Crystal, Symmetry, System, Functional, Remark, μe in the photovoltaic cell [cm²/(V s)], Hole mobility (μh) of the cell's absorber [cm²/(V s)]
SbAsSe3, P21/c, "light: 638, lifetime: 1, gap: HSE06, bands: semilocal, electron mobility: 45, hole mobility: 70, shift: -0.06", a device simulation on DFT inputs, with an input set by hand, 45.0, 70.0
AgMg2InTe4, I-4, "light: sun, lifetime: 1, gap: HSE06, bands: semilocal", AMSET (on r²SCAN's bands), -, 281.5, 41.2